Formula & Symmetry & Case & Functional & Remark & Result \\
\hline
tantalum niobium phosphide (TaNb$_{5}$P$_{6}$) & C2 & - & DFT-r2SCAN & - & theoretical E$_{LUMO}$ − E$_{HOMO}$ 0.000 eV \\
Cd16Be3SnS20 & I-4 & (130) surface & DFT-r2SCAN & - & surface energy per unit area 0.40 J/m^2 \\
lanthanum nickel iridium phosphide (La$_{2}$NiIr$_{3}$P$_{4}$) & P$\bar{4}$m2 & - & DFT-r2SCAN & - & minimum iridium–phosphorus bond distance d$_{min}$ 2.36 Å; minimum nickel–phosphorus bond distance d$_{min}$ 2.45 Å; minimum lanthanum–phosphorus bond distance d$_{min}$ 3.15 Å \\
La2Hf2O7 & C2/m & - & DFT-r2SCAN & - & lowest zone-center optical phonon frequency (negative if imaginary) 76.11 1/cm \\
Cu$_{2}$Ti$_{0.75}$La$_{0.25}$In & Fm$\bar{3}$m & configurationally random alloy & DFT-r2SCAN & - & average Cu–Ti nearest-neighbor distance 2.71 Å; average Cu–La nearest-neighbor distance 2.92 Å \\
wolframite InTaO4 & P2/c & holes & r2SCAN+SOC & - & Seebeck coefficient α for a doping density of 1e+18/cm³ at 900 K 884 μV K⁻¹; Seebeck coefficient α for a doping density of 1e+19/cm³ at 900 K 686 μV K⁻¹; Seebeck coefficient α for a doping density of 1e+20/cm³ at 900 K 488 μV K⁻¹; Seebeck coefficient α for a doping density of 1e+21/cm³ at 900 K 292 μV K⁻¹ \\
BaCuScS3 & Cmcm & Cu vacancy & DFT-HSE06 & - & transition level ε(-1/0) measured from the VBM 0.03 eV; transition level ε(-1/0) measured down from the CBM 1.74 eV \\
InTeSe3 & P21/m & - & r2SCAN+rVV10 & - & interband imaginary permittivity ε″ at 0.5 eV 2.2; interband imaginary permittivity ε″ at 0.75 eV 3.1; interband imaginary permittivity ε″ at 1 eV 5.5; interband imaginary permittivity ε″ at 1.25 eV 9.6; interband imaginary permittivity ε″ at 1.5 eV 13; interband imaginary permittivity ε″ at 2 eV 21 \\
Cd$_{2}$GeSiAs$_{2}$P$_{2}$ & P1 & start: r²SCAN, carriers: holes & G0W0 from r2SCAN & - & minimum directional hole effective mass (G₀W₀) 0.17 mₑ; maximum directional hole effective mass (G₀W₀) 0.70 mₑ; assured DOS mass m$_{d}$* for holes from G₀W₀ 0.35 mₑ; hole complexity factor (G0W0) 1.1; assured p-type complexity factor calculated with G0W0 1.1 \\
Ru$_{2}$B$_{3}$ on a ZnTe(110) substrate & - & - & r2SCAN with HSE06 band edges & this method failed its lab check & Schottky barrier to the conduction band 0.77 eV; Schottky barrier to the valence band 1.18 eV \\
lanthanum ruthenium antimonide (LaRuSb$_{2}$) & P4/nmm & 121Sb nuclear gamma resonance (NGR) spectrum & r2SCAN+rVV10 & - & mean isomer shift δ with respect to InSb 0.26 mm/s \\
TaW$_{7}$ intermetallic & Im$\bar{3}$m & - & DFT-r2SCAN & - & electron-phonon coupling strength 0.20; proportion of the total e-ph coupling strength λ carried by the three lowest-lying branches 14 %; T$_{c}$ 0.00 K; anisotropic T$_{c}$ 0.00 K; electronic specific heat coefficient γ including electron-phonon enhancement 7.7 mJ/(K² mol of formula units); Fermi-level density of states g(E$_{F}$) summed over spin 0.34 per eV per atom \\
ordered Ge$_{1.5}$Si$_{0.5}$C & P1 & P = 5 GPa & DFT-PBEsol & - & DOS within ~0.2 eV of E$_{F}$ 0.127 states/eV per atom \\
SrRhO3 & Cmcm & - & DFT-r2SCAN & - & ρ × λ (worst axis) 306 ×10⁻¹⁶ Ω m²; current spin polarisation P -100 % \\
Mg5(BO3)3F & Pnma & Al on Mg's site, site 4c at 0.08 0.25 0.0, in the growth that favours it most & r2SCAN with HSE06 band edges & - & defect formation energy at the valence band maximum (q = +1) -3.41 eV; defect formation energy at the valence band maximum (q = -1) 9.28 eV \\
ordered Ge$_{0.25}$Si$_{0.75}$ & P$\bar{4}$m2 & - & DFT-r2SCAN & - & heat capacity per unit mass at 300 K 0.527 J g⁻¹ K⁻¹ \\
Sn$_{2}$PtSe$_{3}$S$_{3}$ & P1 & - & DFT-HSE06 & - & theoretical band gap 1.82 eV \\
SrAu4Ga2Sn & R-3m & - & DFT-r2SCAN & - & size of the Ga NMR quadrupolar coupling C$_{Q}$ 42.6 MHz; highest NQR transition frequency for Ga 21.3 MHz; electric field gradient (EFG) V$_{zz}$ at tin nuclei 0.23 ×10²¹ V/m²; Sn-site field-gradient asymmetry parameter 0.00 \\
Be$_{2}$Zn$_{3}$S$_{4}$Se & I$\bar{4}$m2 & - & r2SCAN0 & - & theoretical band gap 4.84 eV \\
Zr$_{6}$CoPt$_{2}$ intermetallic & Amm2 & - & DFT-r2SCAN & - & K$_{0}$ 133 GPa \\
2H-tungsten(IV) selenide & - & In atom occupying a W lattice site ($\mathrm{In_{W}}$) & DFT-HSE06 & further charges may be stable & photoluminescence linewidth at 300 K for recombination of a conduction-band electron with the defect in charge state 0 0.17 eV \\
protactinium zinc silicide (Pa$_{2}$ZnSi$_{3}$) & P$\bar{6}$m2 & - & DFT-r2SCAN & - & ΔH$_{f}$ -0.47 eV per atom \\
BaRhBiSb & Cmcm & - & r2SCAN+rVV10 & - & dip position in the reflection spectrum 390 nm; reflectance at the dip 35 % \\
CaRu2GeAs & I4mm & +1% biaxial strain in the (100) plane & PET-OMat-S (machine-learned potential) & - & E(ε) − E(0) 2.120 meV/atom; average in-plane stress (tensile positive) 1.800 GPa \\